Calculated properties

Compound; Functional; Remark; Smallest HSE06 direct gap between the first and second conduction bands near the band edge [eV]
spinel cadmium aluminate; DFT-HSE06; or more; 3